Formula  Space group  System  Theory  Remark  Result
ordered FeSe₀.₅S₁.₅  Pm, #6  -  r²SCAN  -  elastic constant C11 294 GPa; elastic constant C12 95.5 GPa; elastic constant C13 38.4 GPa; elastic constant C22 292 GPa; elastic constant C23 40.1 GPa; elastic constant C33 380 GPa
Cl₈HfNa₂Pb  P2/m, #10  -  r2SCAN+rVV10  -  volume per atom 27.1 A^3/atom
IrNi₂  I4/mmm, #139  193Ir Mössbauer spectrum  r²SCAN  -  Ir isomer shift relative to Ir metal 0.69 mm/s
CuGdZn₂  Cmcm, #63  -  r²SCAN  -  gadolinium electric field gradient (V_zz) 6.35 ×10²¹ V/m²; Gd quadrupolar asymmetry parameter η_Q 0.87; Gd quadrupolar coupling magnitude 195 MHz; frequency of the uppermost Gd NQR line 109 MHz; copper electric field gradient (V_zz) 5.04 ×10²¹ V/m²; Cu quadrupolar asymmetry parameter η_Q 0.15
beta-Ga2O3  C2/m  -  r²SCAN  -  κ_L along the highest-κ direction at 300 K (r2SCAN, BTE) 22.23 W/(m K); r2SCAN isotope effect P = (κ_pure − κ_nat)/κ_nat on the lattice thermal conductivity at 300 K 1.0 %
Na(110) (Im3̄m)/Cs₂ZrCl₆(110) (Fm3̄m) stack  -  -  r2SCAN+rVV10  this method failed a lab check: work of separation  separation work 0.302 J m⁻²
AlZr₅  P6̄2m, #189  -  r²SCAN  -  volume per atom 22.1 A^3/atom
Zr4WCr  P4/mmm  -  PBEsol  -  lowest zone-center optical phonon frequency (negative if imaginary) 51.36 cm^-1
Ag₂AuBr₈Tl  P1̄, #2  -  r2SCAN+rVV10  -  thallium electric field gradient (V_zz) 33.9 ×10²¹ V/m²; Tl quadrupolar asymmetry parameter η_Q 0.31; silver electric field gradient (V_zz) 6.86 ×10²¹ V/m²; Ag quadrupolar asymmetry parameter η_Q 0.53
B2 AlIr  -  +0.75% biaxial strain in the (110) plane  HSE06  -  volume per atom 13.4 A^3/atom
Ba₃O₉U₂V  P3̄m1, #164  -  r2SCAN+U shifted to the HSE06 gap  -  refractive index in the long-wavelength limit 2.27; high-frequency relative permittivity 5.16; n at 589 nm 2.73; zero-frequency electronic birefringence Δn(0) 0.037; birefringence (λ = 589 nm) 0.335; E_onset (direct absorption, α = 1/μm) 1.88 eV
ordered GaSb₀.₁₂₅As₀.₈₇₅  Pmm2, #25  -  HSE06  -  calculated band-gap energy 0.85 eV
Ca3Co2Te2O12  P1  -  r2SCAN+U  -  energy above the convex hull 97 meV atom⁻¹; D_calc 5.07 g/cc; spin-orbit-corrected formation energy per atom -1.911 eV/atom
ZnAl2O4 spinel  Fd-3m  +1% uniaxial strain along [110]  r²SCAN  -  E(ε) − E(0) 0.824 meV atom⁻¹; axial stress under uniaxial loading (tensile positive) 2.976 GPa
Fm-3m Pt(111) on P6/mmm LaCu2(0001)  -  -  r2SCAN+rVV10  -  separation work 4.00 J m⁻²; minimum distance across the interface d_min 2.64 Å; contact potential difference Φ(Pt) − Φ(LaCu₂) 3.08 eV
Ga₂MgMnRu₄  P4/mmm, #123  P4/mmm order with 33% unlike pairs  r²SCAN  -  electronic density of states near the Fermi level (within about 0.4 eV) 0.747 states/eV per atom; spin polarisation near the Fermi level 32.47 %; largest local spin magnetic moment μ_spin 3.196 μ_B